DFT results

Y$_2$O$_3$(110)–Ir(001) interface by r²SCAN+rVV10 with HSE06 band edges => barrier height Φ$_{Bn}$ 2.57 eV
Pt(100) [Fm$\bar{3}$m]/CdCl$_2$(0001) [R$\bar{3}$m] by r²SCAN+rVV10 with HSE06 band edges (remark: this method failed a lab check: a barrier's change between two metals on one substrate) => barrier height Φ$_{Bn}$ 0.991 eV, barrier height Φ$_{Bp}$ 3.87 eV
interface between amorphous Ti$_x$Zr$_{1-x}$O$_2$ (x = 0.8) and GaN by r²SCAN with hybrid band edges (remark: a learned potential made the glass; this method failed a lab check: barrier for electrons) => electron barrier height 0.762 eV
Fm-3m ErSb(100) on I-42m Zr3GeO8(001) by r²SCAN+rVV10 with HSE06 band edges (remark: this method failed a lab check: a barrier's change between two metals on one substrate; 4f levels left out) => barrier height Φ$_{Bn}$ 1.36 eV, barrier height Φ$_{Bp}$ 4.35 eV
PtSi/InP(001) by r²SCAN with HSE06 band edges (remark: this method failed a lab check: a barrier's change between two contacts on one III–V crystal; this method failed a lab check: a barrier's change between two nitrides or other such compounds on Si or Ge) => barrier height Φ$_{Bn}$ 0.441 eV, barrier height Φ$_{Bp}$ 0.895 eV
ML phosphorene/PdBi$_2$ by r²SCAN+rVV10 with HSE06 band edges (remark: this method failed a lab check: a barrier's change between two contacts, against spectra) => barrier height Φ$_{Bn}$ 0.336 eV, barrier height Φ$_{Bp}$ 1.181 eV
Fm-3m PtSn2(111) on Fm-3m K2SnCl6(111) by r²SCAN+rVV10 with HSE06 band edges (remark: this method failed a lab check: a barrier's change between two metals on one substrate) => barrier height Φ$_{Bn}$ 0.19 eV, barrier height Φ$_{Bp}$ 3.50 eV
PdCu on Ga2AsSb(110) by r²SCAN with HSE06 band edges (remark: this method failed its lab check) => barrier height Φ$_{Bn}$ 0.18 eV, barrier height Φ$_{Bp}$ 0.23 eV